YRhPd2Ga4 intermetallic (space group R-3m, no. 166); DFT (r2SCAN); Y 4d orbital occupancy per atom: 2.0; centre of gravity of the occupied Y 4d states with respect to the Fermi energy: -2.22 eV; Rh 4d orbital occupancy per atom: 8.4; centre of gravity of the occupied Rh 4d states with respect to the Fermi energy: -2.94 eV; Pd 4d orbital occupancy per atom: 9.2; centre of gravity of the occupied Pd 4d states with respect to the Fermi energy: -3.82 eV
(110)-oriented L21 Au2HfIn surface; DFT (r2SCAN); surface formation energy: 1.12 J m⁻²
AlSbSe4 (space group C2/m, no. 12); r2SCAN+rVV10; shear modulus μ: 16.3 GPa; Young's modulus: 41.9 GPa; Poisson's ratio σ: 0.29; crystallographic density Dx: 5.25 g/cm3; bulk modulus B: 22.6 GPa; A^U: 6.9
lanthanum aluminum oxide LaAlO3 (space group Imma, no. 74); DFT (r2SCAN); phonon cut-off frequency ν_max: 767 cm^-1; DOS-weighted average phonon frequency ωav: 374 cm^-1; first-moment Debye temperature: 717 K; maximum phonon gap: 8 cm^-1; zero-point energy: 69.5 meV atom⁻¹; heat capacity per unit mass at constant volume and 298 K: 0.437 kJ/(kg K)
zirconium niobium selenide Zr2NbSe4 (space group C2/m, no. 12); DFT (r2SCAN); stiffness matrix element C44: 54.8 GPa; stiffness matrix element C55: 48.1 GPa; stiffness matrix element C66: 53.2 GPa; stiffness matrix element C15: -14.2 GPa; stiffness matrix element C25: 13.9 GPa; stiffness matrix element C35: 22.5 GPa
CaMnP2O7 (space group P21/c, no. 14); r2SCAN+U; magnitude of the Mn quadrupole coupling constant: 46.8 MHz; highest nuclear quadrupole resonance frequency of manganese: 13.7 MHz
BiSbSeBr (space group R-3m, no. 166); r2SCAN+rVV10; B0: 24 GPa
Pb2Mg2SSe3 (space group P3m1, no. 156), same cell size and shape as Pb2Cd2SSe3; GLLB-SC; computed minimum direct energy gap: 2.976 eV
LaPbSOCl (space group Pm, no. 6); hybrid DFT (HSE06); frequency of the highest optical mode at Γ in the computed cell: 436.7 cm^-1
manganese boride Mn7B3 (space group P63mc, no. 186); DFT (r2SCAN); resistivity–mean free path product along the worst axis: 36.0 ×10⁻¹⁶ Ω m²; charge-current spin polarization Pj: 17 %
Pm-3m LaAlO3 (110) covered by Cmcm NaAlF4 (010); r2SCAN+rVV10; work of separation: 0.78 J m⁻²; shortest nearest-neighbor distance across the interface: 2.19 angstrom; interface dipole potential step ΔV: -1.28 eV
LaAg3Cl6 (space group R-3); r2SCAN+rVV10; nearest-neighbour Ag–Cl distance: 2.66 angstrom; nearest-neighbour La–Cl distance: 2.79 angstrom